Simulation summary

r²SCAN gives rhombohedral Fe3Sn2S2 (#166) an absorption of a small sphere in water (400 to 700 nm) of 15 μm²/μm³ and an absorption of a small sphere in water (700 to 1350 nm) of 5.3 μm²/μm³.

r²SCAN gives the (01-13) surface of Ba4CoO4S (P3m1) (remark: may be polar) a surface energy of 0.51 J/m².

HSEsol predicts that monoclinic NbCrW4CN5 (#6) has a density of states within about 0.4 eV of the Fermi level of 0.209 states/eV per atom, a spin polarisation near the Fermi level of 16.80 % and a largest spin moment on one atom of 2.660 μB.

HSE predicts that Fe2Rh4SnPb (Cmmm) has a formation energy of -0.48 eV per atom.

r²SCAN gives hexagonal CrPdP (#189) a site moments (Cr) of 3.23 μB and a site moments (Pd) of -0.10 μB.

r²SCAN+rVV10 predicts that monoclinic Ag2AuBr6 (#14) has a states at the Fermi level per eV per atom of its element (Ag 4d) of 0.41, a states at the Fermi level per eV per atom of its element (Au 5d) of 0.042 and a states at the Fermi level per eV per atom of its element (Br 4p) of 0.32.

r²SCAN predicts that KYSiS4 (P21) has a shear modulus of 16.4 GPa, a Young's modulus of 41.1 GPa, a Poisson ratio of 0.25, a density of 2.72 g/cm³, a hydrostatic bulk modulus of 25.8 GPa and a universal anisotropy index of 1.3.

r²SCAN+rVV10 predicts that RaGeS3 (P21/c) has a bulk modulus of 28 GPa.

r²SCAN shifted to the HSE06 gap predicts that Tl2OsCl2F4 (C2/m) has a refractive index at long wavelengths of 1.84, an electronic permittivity of 3.40, a refractive index at 589 nm of 1.81, a birefringence at long wavelengths of 0.072, a birefringence at 589 nm of 0.189 and an onset of direct absorption at 1 per μm of 1.90 eV.

r²SCAN gives orthorhombic ZnGa2Al2 (#72) an electrons per atom (filled shells, Zn 3d) of 10, a band centre from the Fermi level (filled shells, Zn 3d) of -7.86 eV, an electrons per atom (filled shells, Ga 4s) of 1.2, a band centre from the Fermi level (filled shells, Ga 4s) of -6.04 eV, an electrons per atom (filled shells, Ga 4p) of 2.2 and a band centre from the Fermi level (filled shells, Ga 4p) of -3.74 eV.

HSE06+D3 predicts that orthorhombic silicon(IV) selenide (SiSe2) (#43) has a net magnetic moment of 0.00 μB per atom.

HSE gives rhombohedral Al5NPAs3 (#160) (under 6 GPa) a theoretical band gap of 0.71 eV.